DFT results

| formula | symmetry | method | Fermi-level density of states [per eV per atom] |
|---|---|---|---|
| K4Pu3ZrSe8 | R-3m | r²SCAN+rVV10 | 0.55 |
| Y3Pt8In | R3m | DFT-r2SCAN | 0.69 |
| ScNi6Sn6 | P6/mmm | DFT-r2SCAN | 0.41 |
| Ca2Co2GeC | Immm | DFT-r2SCAN | 0.18 |
| MgIr4ZnGa2 | P4/mmm | DFT-r2SCAN | 0.22 |
| Rb3Ag2NiCl8 | P-3m1 | r²SCAN+U+rVV10 | 0.17 |
| V3WMo | C2/m | DFT-r2SCAN | 1.01 |
| ZrNiZn4 | Pmma | DFT-r2SCAN | 0.47 |
| Ag3CrO6 | Cmc21 | DFT-r2SCAN | 0.24 |
| ZrMoFe | Amm2 | DFT-r2SCAN | 0.72 |
| LaZrGa3 | Cmcm | DFT-r2SCAN | 0.47 |
| Mg2Ag7Zn2 | Imm2 | DFT-r2SCAN | 0.27 |
| Hf4Co3Cu | Pmm2 | DFT-r2SCAN | 0.68 |
| CsCeCoS3 | Cmcm | r²SCAN+rVV10 | 0.36 |
| LaTiN2 | P4/nmm | DFT-r2SCAN | 0.33 |
| La3Ru3Zn | P21/m | DFT-r2SCAN | 0.60 |
| dititanium oxide | Pnnm | DFT-r2SCAN | 0.36 |
| SrAg3Al3 | P21/m | DFT-r2SCAN | 0.27 |
| MnCoNiAl | F-43m | DFT-r2SCAN | 0.20 |
| Ca2CoAuN | P4/mmm | DFT-r2SCAN | 0.39 |
| Mn2Co4GaSi | R-3m | DFT-r2SCAN | 0.40 |
| Ni3Rh3Pt | R-3 | DFT-r2SCAN | 1.14 |
| Sc2MgHfN | P4/mmm | DFT-r2SCAN | 0.40 |
| L12 hafnium trialuminide | - | DFT-r2SCAN | 0.41 |